At the r²SCAN level, CsLi(NH2)2 (P6222) shows an E_hull of 0.0 meV/atom, a cohesive energy per atom of 3.15 eV atom⁻¹ and a density of 2.98 g cm⁻³.

According to r²SCAN, orthorhombic NdMnB4 (Pbam, orthorhombic) has a cell volume per atom of 10.5 A^3/atom.

At the r²SCAN level, rhombohedral Ba6RhAg (R-3, rhombohedral) shows an elastic constant C11 of 21.1 GPa, an elastic constant C12 of 7.7 GPa, an elastic constant C13 of 6.4 GPa, an elastic constant C33 of 25.6 GPa, an elastic constant C44 of 5.1 GPa and an elastic constant C14 of -1.3 GPa.

According to r²SCAN, AgMgUS4 (Imma) has an electron occupation of the 4d subshell per silver atom of 9.8, an occupied Ag 4d band centre relative to the VBM of -2.82 eV, an electron occupation of the 6d subshell per uranium atom of 2.6, an electron occupation of the 5f subshell per uranium atom of 2.8, an occupied U 5f band centre relative to the VBM of -0.88 eV and an electron occupation of the 3p subshell per sulfur atom of 4.7.